Calculated properties

We ran r2SCAN meta-GGA on orthorhombic LaCoZn2 [Cmcm] and found that its formation energy relative to the convex hull is 91 meV per atom, its cohesive energy is 3.11 eV per atom, its N(EF) is 0.46 per eV per atom, its unrenormalized Sommerfeld coefficient γ0 is 4.36 mJ/(mol K²) and its volumetric mass density is 7.35 g/cm3.
When ZrIrAl [Amm2] is calculated with r2SCAN meta-GGA, the formation energy relative to the convex hull is 125 meV per atom, the cohesive energy is 6.37 eV per atom, the N(EF) is 0.62 per eV per atom, the unrenormalized Sommerfeld coefficient γ0 is 4.38 mJ/(mol K²), the volumetric mass density is 10.17 g/cm3 and the heat of formation with spin-orbit effects included is -0.900 eV per atom.
We ran r2SCAN meta-GGA on rhombohedral HfTi4S8 [R-3m] and found that its formation energy relative to the convex hull is 36 meV per atom, its cohesive energy is 5.39 eV per atom, its N(EF) is 0.49 per eV per atom, its unrenormalized Sommerfeld coefficient γ0 is 15.2 mJ/(mol K²), its volumetric mass density is 4.27 g/cm3 and its heat of formation with spin-orbit effects included is -1.641 eV per atom.
We ran r2SCAN meta-GGA on Mg2NiSn [P63/mmc] and found that its formation energy relative to the convex hull is 31 meV per atom, its cohesive energy is 3.05 eV per atom, its N(EF) is 0.28 per eV per atom, its unrenormalized Sommerfeld coefficient γ0 is 2.60 mJ/(mol K²), its volumetric mass density is 5.17 g/cm3 and its heat of formation with spin-orbit effects included is -0.216 eV per atom.
When Sc5MgCo4 [P4/mmm] is calculated with r2SCAN meta-GGA, the formation energy relative to the convex hull is 3 meV per atom, the cohesive energy is 4.35 eV per atom, the N(EF) is 0.37 per eV per atom, the unrenormalized Sommerfeld coefficient γ0 is 8.7 mJ/(mol K²) and the volumetric mass density is 4.67 g/cm3.
We ran r2SCAN meta-GGA on V12IrAl3 [Pmmm] and found that its formation energy relative to the convex hull is 66 meV per atom, its cohesive energy is 4.91 eV per atom, its N(EF) is 1.17 per eV per atom, its unrenormalized Sommerfeld coefficient γ0 is 44.2 mJ/(mol K²), its volumetric mass density is 6.76 g/cm3 and its heat of formation with spin-orbit effects included is -0.286 eV per atom.
We ran r2SCAN meta-GGA on orthorhombic Y2CoGe [Amm2] and found that its formation energy relative to the convex hull is 116 meV per atom, its cohesive energy is 4.76 eV per atom, its N(EF) is 0.61 per eV per atom, its unrenormalized Sommerfeld coefficient γ0 is 5.72 mJ/(mol K²) and its volumetric mass density is 5.81 g/cm3.
When cubic MgPdCu4 [F-43m] is calculated with r2SCAN meta-GGA, the formation energy relative to the convex hull is 67 meV per atom, the cohesive energy is 3.74 eV per atom, the N(EF) is 0.33 per eV per atom, the unrenormalized Sommerfeld coefficient γ0 is 4.74 mJ/(mol K²) and the volumetric mass density is 8.08 g/cm3.
When orthorhombic CrNiRhPt [Pmmm] is calculated with r2SCAN meta-GGA, the formation energy relative to the convex hull is 41 meV per atom, the cohesive energy is 5.01 eV per atom, the N(EF) is 1.05 per eV per atom, the unrenormalized Sommerfeld coefficient γ0 is 9.92 mJ/(mol K²), the volumetric mass density is 12.79 g/cm3 and the heat of formation with spin-orbit effects included is -0.197 eV per atom.
We ran r2SCAN+rVV10 on orthorhombic TlAuBr3 [Cmc21] and found that its formation energy relative to the convex hull is 28 meV per atom, its cohesive energy is 2.61 eV per atom, its N(EF) is 0.10 per eV per atom, its unrenormalized Sommerfeld coefficient γ0 is 1.25 mJ/(mol K²), its volumetric mass density is 6.76 g/cm3 and its heat of formation with spin-orbit effects included is -0.449 eV per atom.
When MgAu2Zn2Ga2 [C2/m] is calculated with r2SCAN meta-GGA, the formation energy relative to the convex hull is 66 meV per atom, the cohesive energy is 2.68 eV per atom, the N(EF) is 0.22 per eV per atom, the unrenormalized Sommerfeld coefficient γ0 is 3.57 mJ/(mol K²), the volumetric mass density is 9.48 g/cm3 and the heat of formation with spin-orbit effects included is -0.249 eV per atom.
When tetragonal Zr4MoAu3 [P4/mmm] is calculated with r2SCAN meta-GGA, the formation energy relative to the convex hull is 53 meV per atom, the cohesive energy is 5.26 eV per atom, the N(EF) is 0.85 per eV per atom, the unrenormalized Sommerfeld coefficient γ0 is 16.00 mJ/(mol K²), the volumetric mass density is 11.12 g/cm3 and the heat of formation with spin-orbit effects included is -0.456 eV per atom.
We ran r2SCAN meta-GGA on tetragonal Zr2MnIr3Si4 [P-4m2] and found that its formation energy relative to the convex hull is 54 meV per atom, its cohesive energy is 6.36 eV per atom, its N(EF) is 0.36 per eV per atom, its unrenormalized Sommerfeld coefficient γ0 is 8.4 mJ/(mol K²), its volumetric mass density is 9.84 g/cm3 and its heat of formation with spin-orbit effects included is -0.895 eV per atom.
When monoclinic Mn3FeAs4 [P2/m] is calculated with r2SCAN meta-GGA, the formation energy relative to the convex hull is 29 meV per atom, the cohesive energy is 3.56 eV per atom, the N(EF) is 0.42 per eV per atom, the unrenormalized Sommerfeld coefficient γ0 is 7.92 mJ/(mol K²) and the volumetric mass density is 6.45 g/cm3.
We ran r2SCAN meta-GGA on rhombohedral La2Ni15Ag2 [R-3m] and found that its formation energy relative to the convex hull is 84 meV per atom, its cohesive energy is 4.45 eV per atom, its N(EF) is 1.08 per eV per atom, its unrenormalized Sommerfeld coefficient γ0 is 48.3 mJ/(mol K²) and its volumetric mass density is 8.98 g/cm3.
When orthorhombic YBi2TaO8 [Cmmm] is calculated with r2SCAN meta-GGA, the formation energy relative to the convex hull is 118 meV per atom, the cohesive energy is 5.49 eV per atom, the N(EF) is 0.23 per eV per atom, the unrenormalized Sommerfeld coefficient γ0 is 6.5 mJ/(mol K²), the volumetric mass density is 7.93 g/cm3 and the heat of formation with spin-orbit effects included is -2.128 eV per atom.